Calculated properties

tetragonal intermetallic Ti₃VRh₂ (P4/mmm) by r²SCAN => formation energy relative to the convex hull 21 meV/atom, cohesive energy 5.54 eV/atom, density of states at the Fermi level 0.62 per eV per atom, bare linear specific-heat coefficient γb 8.70 mJ/(mol K²), theoretical density 7.45 g/cc
Sr2Ir3CuAs4 (P-4m2) by r²SCAN => formation energy relative to the convex hull 106 meV/atom, cohesive energy 4.66 eV/atom, density of states at the Fermi level 0.53 per eV per atom, bare linear specific-heat coefficient γb 12.4 mJ/(mol K²), theoretical density 9.77 g/cc, heat of formation with spin-orbit effects included -0.616 eV/atom
rhombohedral intermetallic BaPd₂Zn (R3̄m) by r²SCAN => formation energy relative to the convex hull 38 meV/atom, cohesive energy 3.53 eV/atom, density of states at the Fermi level 0.37 per eV per atom, bare linear specific-heat coefficient γb 3.48 mJ/(mol K²), theoretical density 7.37 g/cc
monoclinic cobalt nickel arsenide Co₃NiAs₄ (Pm) by r²SCAN => formation energy relative to the convex hull 37 meV/atom, cohesive energy 3.99 eV/atom, density of states at the Fermi level 0.37 per eV per atom, bare linear specific-heat coefficient γb 6.96 mJ/(mol K²), theoretical density 8.21 g/cc